Computed values

RbCuMnSe2 (I-4m2)
functional: r2SCAN
formation enthalpy: -0.96 eV per atom

VRuAu intermetallic (P4/nmm)
functional: r2SCAN
formation enthalpy: -0.15 eV per atom

vanadium molybdenum phosphide (VMoP) (Pnma)
functional: r2SCAN
formation enthalpy: -0.65 eV per atom

Mg4STe3 (R3m)
functional: MACE-MPA-0 (machine-learned potential)
formation enthalpy: -0.98 eV per atom

beta-VLi3O4
functional: HSEsol
formation enthalpy: -2.48 eV per atom

strontium magnesium gallium nitride (SrMg2Ga2N4) (C2/m)
functional: HSE06
formation enthalpy: -0.69 eV per atom

La2Ru3IrGe4 (P-4m2)
functional: r2SCAN
formation enthalpy: -0.78 eV per atom

indium tin fluoride (InSnF3) (P21/m)
functional: r2SCAN+rVV10
formation enthalpy: -2.17 eV per atom

SnPbGePAs (P1)
functional: r2SCAN+rVV10
formation enthalpy: 0.03 eV per atom

NbVCu2Ge4 (P4mm)
functional: PBEsol
formation enthalpy: -0.26 eV per atom

Mg2TiRh3 intermetallic (P4/mmm)
functional: r2SCAN
formation enthalpy: -0.73 eV per atom

zirconium nickel germanide (ZrNi6Ge6) (P6/mmm)
functional: r2SCAN
formation enthalpy: -0.33 eV per atom

lanthanum nickel oxide (La4NiO8) (Cmmm)
functional: HSE06
formation enthalpy: -2.86 eV per atom

tin indium nitride (Sn2InN) (R3m)
functional: PBEsol
formation enthalpy: 0.20 eV per atom

AgAlTe2 (Amm2)
functional: PBEsol
formation enthalpy: -0.20 eV per atom

Nb6PtAu intermetallic (Pm-3)
functional: r2SCAN
formation enthalpy: -0.30 eV per atom

V2MoRe (Fm-3m)
functional: r2SCAN
formation enthalpy: -0.33 eV per atom

CdVCl4 (C2/m)
functional: r2SCAN+U+rVV10
formation enthalpy: -1.48 eV per atom

LaPd2Bi2 (P21/m)
functional: r2SCAN+rVV10
formation enthalpy: -0.72 eV per atom

Er3AlN (Pm-3m)
functional: r2SCAN
formation enthalpy: -1.11 eV per atom

gallium silicide (GaSi5) (R-3m)
functional: r2SCAN
formation enthalpy: 0.02 eV per atom

scandium aluminum gallium phosphide (ScAl6GaP8) (P3m1)
functional: WC
remark: doubtful: it includes the strain energy of another functional's geometry
formation enthalpy: -0.59 eV per atom

ZrC12 (Fm-3m)
functional: r2SCAN
formation enthalpy: 2.22 eV per atom

TiCoPtAl intermetallic (I-4m2)
functional: r2SCAN-L
formation enthalpy: -0.75 eV per atom